C9H18N2O4 (P21); r2SCAN+rVV10; energy above hull 107 meV/atom; cohesive energy 4.42 eV/atom; density 1.28 g/cm³
triclinic FeGe(BO3)2 (P-1, triclinic); r2SCAN+U; energy above hull 0.0 meV/atom; density 4.56 g/cm³
orthorhombic Pr3ReO7 (Cmcm, orthorhombic); r2SCAN (remark: 4f levels left out); energy above hull 44 meV/atom; density 7.57 g/cm³; net moment without 4f moments 0.00 μB per formula unit; formation energy with spin-orbit coupling -3.021 eV/atom
monoclinic Eu3P3N7 (P2/c, monoclinic); r2SCAN; energy above hull 0.0 meV/atom; cohesive energy 5.01 eV/atom; density 6.24 g/cm³
Bi7Ta3O18 (C2/m); r2SCAN; energy above hull 4 meV/atom; cohesive energy 5.27 eV/atom; density 9.33 g/cm³; formation energy with spin-orbit coupling -1.902 eV/atom; vs measured: Bi7Ta3O18 (phase not stated): density 9.395 g/cm³ (from XRD lattice parameters)
C2H12Cl2N8O10Sr (P-1); r2SCAN+rVV10; energy above hull 604 meV/atom; cohesive energy 3.73 eV/atom; density 2.17 g/cm³
monoclinic NaIn(IO3)4 (P21/c, monoclinic); r2SCAN+rVV10; energy above hull 0.0 meV/atom; cohesive energy 3.20 eV/atom; density 5.21 g/cm³; formation energy with spin-orbit coupling -0.756 eV/atom
orthorhombic K2Na3InO4 (Pnnm, orthorhombic); r2SCAN; energy above hull 0.0 meV/atom; cohesive energy 3.42 eV/atom; density 3.28 g/cm³